Compound & Symmetry & Case & expt. & Theory & Result \\
\hline
NiTi martensite & - & -1% uniaxial strain along [100] & unstrained NiTi (martensite, P21/m): band gap = 0 eV (metallic, no gap) & HISS & calculated band gap 0.00 eV \\
K4PbO4 & P-1, No. 2 & conduction electrons & - & r2SCAN + spin-orbit coupling & Seebeck coefficient α for a doping density of 1e+18/cm³ at 300 K -420 μV/K; Seebeck coefficient α for a doping density of 1e+19/cm³ at 300 K -229 μV/K; Seebeck coefficient α for a doping density of 1e+20/cm³ at 300 K -78 μV/K \\
Ir3PtGe4 & P4/mmm, No. 123 & - & - & PET-OMAD-S (machine-learned potential) & single-crystal elastic constant C44 1.24 GPa; VRH Poisson's ratio 0.466 \\
Ti4AlC3 & P6_3/mmc, No. 194 & - & - & r2SCAN meta-GGA & E_form of the lowest-energy stoichiometric antisite pair 2.92 eV \\
C9H10N4O & P-1, No. 2 & - & - & r2SCAN+rVV10 & convex hull distance ΔE_hull 208 meV per atom; cohesive energy 4.89 eV per atom; calculated density 1.41 g/cm3 \\
Cs2AgInAt6 & Fm-3m, No. 225 & - & - & r2SCAN+rVV10 & average QTAIM charge of Cs 0.84 e; average QTAIM charge of Ag 0.30 e; average QTAIM charge of In 0.95 e; average QTAIM charge of At -0.49 e \\
YbZr2F11 & Ibam, No. 72 & - & - & r2SCAN meta-GGA & convex hull distance ΔE_hull 13 meV per atom; cohesive energy 5.71 eV per atom; calculated density 4.68 g/cm3; formation energy E_f calculated with spin–orbit coupling (SOC) -4.066 eV per atom \\
Li4FeSnO6 & C2, No. 5 & - & - & r2SCAN+U & b-axis hole mass m_h,b 1.5 mₑ; m_h at 13° to the (001) plane normal 2.0 mₑ \\
RbC6O2Br4 & P212121 & - & - & r2SCAN meta-GGA & single-crystal elastic constant C44 5.4 GPa; single-crystal elastic constant C55 3.3 GPa; single-crystal elastic constant C66 4.0 GPa \\
Si2(CN2)N2 & Aea2, No. 41 & chromium atom occupying a carbon lattice site, in equilibrium with the phases into which the crystal would decompose & - & r2SCAN with HSE06 band edges & defect formation energy at the valence band maximum (q = -4) 23.09 eV \\
NaFeIn2F6 & Fm-3m, No. 225 & - & - & r2SCAN+U & asymptotic Curie temperature -5.6 K \\
γ-trizinc diphosphate & - & conduction electrons & - & r2SCAN + spin-orbit coupling & Seebeck coefficient α for a doping density of 1e+18/cm³ at 900 K -532 μV/K; Seebeck coefficient α for a doping density of 1e+19/cm³ at 900 K -336 μV/K; Seebeck coefficient α for a doping density of 1e+20/cm³ at 900 K -154 μV/K \\